{"formula": "ilmenite-type TlSbO₃", "case": "antimony-121 Mössbauer spectra", "xc": "r2SCAN+rVV10", "Sb isomer shift relative to InSb [mm/s]": 7.75, "Sb quadrupole coupling constant [mm/s]": -1.82, "electric field gradient Vzz at Sb [×10²¹ V/m²]": 4.16, "ηQ(Sb)": 0.00}
{"formula": "Ni₂SbAs₃", "sg": "Pm, #6", "case": "antimony-121 Mössbauer spectra", "xc": "DFT-r2SCAN", "Sb isomer shift relative to InSb [mm/s]": -0.82, "Sb quadrupole coupling constant [mm/s]": -4.23, "electric field gradient Vzz at Sb [×10²¹ V/m²]": 9.66, "ηQ(Sb)": 0.92}
{"formula": "Mn₃Sb(PO₄)₆", "sg": "R3, #146", "case": "antimony-121 Mössbauer spectra", "xc": "DFT-r2SCAN", "Sb isomer shift relative to InSb [mm/s]": 10.16, "Sb quadrupole coupling constant [mm/s]": 0.39, "electric field gradient Vzz at Sb [×10²¹ V/m²]": -0.88, "ηQ(Sb)": 0.00}
{"formula": "La6PtSb2", "sg": "P-62m", "case": "121Sb Mössbauer spectrum", "xc": "r2SCAN+rVV10", "Sb isomer shift relative to InSb [mm/s]": 1.28}